Computed values

| Formula | Symmetry | Theory | Result |
|---|---|---|---|
| trigonal CuMg2Se6 | P-3 | r2SCAN+rVV10 | conventional cell volume (36 atoms) 761.4 Å³; volume per atom 21.15 Å³ |
| hexagonal NaPt3B | P6/mmm | r²SCAN | cell volume V (Z = 2) 147.8 Å³; volume per atom 14.78 Å³ |
| Ba5Sr4Ca4 | Cm | r²SCAN | unit cell volume 1459 Å³; number of atoms in the cell 26; volume per atom 56.11 Å³ |
| CuAu-type CuGaS2 | - | PET-OMAD-S (machine-learned potential) | unit cell volume (4 atoms) 73.02 Å³ |
| tetragonal LaIr2Sn2 | P4/nmm | r²SCAN | cell volume (10 atoms) 219.1 Å³ |
| Ga4P3As | P-43m | PBEsol+D3(BJ) | cell volume V 165.3 Å³; number of formula units Z 1 |
| tetragonal Pd4Te | P-421c | PBEsol | unit cell volume (Z = 2) 166.6 Å³ |
| Zn5SeTe4 | Cm | PBEsol | cell volume (20 atoms) 531.7 Å³ |
| rhombohedral Mg3FeO4 | R-3m | r2SCAN+U | unit cell volume (hexagonal axes, 24 atoms) 228.7 Å³ |
| hexagonal WReS2Se2 | P-6m2 | LDA | conventional cell volume 109.8 Å³; number of atoms in the cell 6; volume per atom 18.30 Å³ |
| Zr2InN MAX phase | - | r2SCAN+rVV10 | cell volume (Z = 2) 138.6 Å³ |
| Nb2S3Te | P3m1 | PBE+D3(BJ) | conventional cell volume 120.9 Å³; number of formula units Z 1 |